Calculated properties

DFT (r2SCAN) predicts that AlGe [Imm2] has a stiffness matrix element C44 of 58.0 GPa, a stiffness matrix element C55 of 45.9 GPa and a stiffness matrix element C66 of 10.0 GPa.
DFT (r2SCAN) gives suanite (Mg2B2O5) a stiffness matrix element C44 of 40.6 GPa, a stiffness matrix element C55 of 87.5 GPa, a stiffness matrix element C66 of 58.4 GPa, a stiffness matrix element C15 of 19.7 GPa, a stiffness matrix element C25 of -0.8 GPa and a stiffness matrix element C35 of 17.9 GPa.
DFT (r2SCAN) gives B1 Ge1 Li1 O4 [I-4] a stiffness matrix element C16 of -3.0 GPa.
DFT (r2SCAN) gives Ba2 Ge1 O2 S2 [P21/m] a stiffness matrix element C44 of 17.2 GPa, a stiffness matrix element C55 of 25.0 GPa, a stiffness matrix element C66 of 20.7 GPa, a stiffness matrix element C15 of -5.5 GPa, a stiffness matrix element C25 of 2.9 GPa and a stiffness matrix element C35 of 7.1 GPa.
r2SCAN+rVV10 predicts that Cs2 S4 U1 [I4/mmm] has a stiffness matrix element C11 of 94.1 GPa, a stiffness matrix element C12 of 13.8 GPa, a stiffness matrix element C13 of 11.8 GPa, a stiffness matrix element C33 of 47.2 GPa, a stiffness matrix element C44 of 2.1 GPa and a stiffness matrix element C66 of 18.4 GPa.
DFT (r2SCAN) predicts that Ba8 Pd5 Rh1 [I-4] has a stiffness matrix element C16 of 0.3 GPa.
DFT (r2SCAN) predicts that B3 Ca4 Gd1 O10 [Cm] has a stiffness matrix element C46 of 4.5 GPa.
DFT (r2SCAN) predicts that Ca13 Ir2 [P-1] has a stiffness matrix element C44 of 13.6 GPa, a stiffness matrix element C55 of 11.4 GPa, a stiffness matrix element C66 of 11.0 GPa, a stiffness matrix element C14 of 1.0 GPa, a stiffness matrix element C15 of -2.9 GPa and a stiffness matrix element C16 of 2.6 GPa.